First-principles data

Mg$_{10}$N$_4$SeS$_3$ [P1, No. 1]
functional: PET-OMAD-S (machine-learned potential)
volume of the conventional unit cell (18 atoms): 271.2 Å³

Rh7Co2 [P-31m]
functional: SevenNet-l3i5 (machine-learned potential)
remark: not the ground state
unit-cell volume (9 atoms): 122.3 Å³
volume per atom: 13.59 Å³

K3MnCrO8 [R3m]
functional: r2SCAN
unit cell volume (hexagonal axes): 606.8 Å³
number of formula units Z: 3

W$_3$Ta$_5$ [P4/mmm, No. 123]
functional: r2SCAN
conventional cell volume (Z = 1): 137.5 Å³